## Ca2Rh4Sn3 (Cmce)
DFT (r2SCAN) results
plasma frequency: 2.61 eV
rms Fermi velocity: 3.68 ×10⁵ m/s
resistivity times mean free path: 28.1 ×10⁻¹⁶ Ω m²
lowest plasma frequency: 2.51 eV
highest plasma frequency: 2.72 eV
resistivity times mean free path along best axis: 27.1 ×10⁻¹⁶ Ω m²